First-principles data

compound & space group & theory & result \\
\hline
wurtzite indium(III) phosphide & P6$_{3}$mc & PBE+D4 & conventional cell volume 103.1 Å³; number of atoms in the cell 4; volume per atom 25.77 Å³ \\
rhombohedral Rb$_{3}$SbF$_{6}$ & R3 & r²SCAN+D4 & unit-cell volume (hexagonal axes, 30 atoms) 610.7 Å³ \\
cubic germanium monosulfide & Fm$\bar{3}$m & TPSS & conventional cell volume 160.2 Å³; number of formula units Z 4 \\
rhombohedral PbSi$_{6}$C$_{7}$ & R3m & r²SCAN+rVV10 & unit-cell volume (hexagonal axes, 42 atoms) 474.3 Å³ \\
trigonal Cd$_{3}$HgZn$_{2}$Te$_{6}$ & P3m1 & r²SCAN+D3(BJ) & volume of the conventional unit cell (Z = 1) 388.6 Å³ \\
Hf3ZrO8 & P-42m & GGA-PBEsol & cell volume V 130.4 Å³; number of formula units Z 1 \\
Nb5O6 & C2/m & r²SCAN & cell volume V 272.1 Å³; number of atoms in the cell 22 \\
tetragonal BTO & - & GGA-PBEsol & unit cell volume (Z = 1) 63.28 Å³; volume per atom 12.66 Å³ \\
monoclinic NaCoGe$_{3}$O$_{8}$ & Pc & PBE+U & unit-cell volume 398.6 Å³; number of atoms in the cell 26 \\
tetragonal WIr$_{2}$Ga & P4/mmm & GGA-PBEsol & cell volume 56.97 Å³; number of atoms in the cell 4 \\
fluorite zirconium dioxide & - & r²SCANh & unit-cell volume 130.9 Å³; number of atoms in the cell 12 \\
B2 TaMo & - & EAM (force field) & volume of the conventional unit cell 33.45 Å³; number of formula units Z 1 \\
monoclinic In$_{3}$Ga$_{2}$P$_{2}$As$_{3}$ & C2 & r²SCAN+D3(BJ)+SOC & unit cell volume 492.0 Å³; number of formula units Z 2 \\
orthorhombic YRhIn$_{2}$ & Cmcm & r²SCAN & cell volume 346.2 Å³; number of formula units Z 4 \\
rutile zinc difluoride & - & PET-OMat-S (machine-learned potential) & conventional cell volume 73.37 Å³; number of atoms in the cell 6 \\
rhombohedral NaZr$_{6}$C$_{2}$ & R$\bar{3}$m & r²SCAN & cell volume (hexagonal axes) 1102 Å³; number of formula units Z 6; volume per atom 20.40 Å³ \\
antifluorite dirhodium phosphide & - & r²SCAN & volume of the unit cell 169.4 Å³; number of formula units Z 4 \\
Ag3CuS2 & I41/amd & PBE0 & cell volume V (48 atoms) 921.1 Å³ \\
vacancy-ordered double perovskite Cs2SnCl6 & Fm-3m & GGA-PBE & unit-cell volume 1229 Å³; number of atoms in the cell 36 \\
ZrS2 & P42/nmc & LDA & unit cell volume (6 atoms) 117.4 Å³ \\
RbEr2Cu3Se5 & Cmcm & r²SCAN+rVV10 & volume of the unit cell (Z = 4) 983.8 Å³ \\
BaGeAs2O8 & C2/m & PET-MAD-S 1.6 (machine-learned potential) & unit cell volume (Z = 2) 336.6 Å³ \\
SrScNiAs2 & I-4m2 & PET-OMat-S (machine-learned potential) & unit-cell volume 216.4 Å³; number of atoms in the cell 10 \\
Na2CuTaS4 & I-42m & GGA-PBEsol & volume of the conventional unit cell (16 atoms) 375.1 Å³ \\